Computed values

scheelite SrWO4 (I41/a), bands: hse06, direction: fastest, kelvin: 300, field: 300, length: 50, deformation: 0.5
functional: ensemble Monte Carlo (on r2SCAN's valleys corrected by HSE06, with an input set by hand)
remark: with an input chosen by hand
longitudinal electron mobility (∥ E, Monte Carlo): 4 cm2/V·s

BeAlAsTe (R3m), bands: r2scan, direction: fastest, kelvin: 300, field: 100, length: 50
functional: Monte Carlo on r2SCAN's valleys
longitudinal electron mobility (∥ E, Monte Carlo): 320 cm2/V·s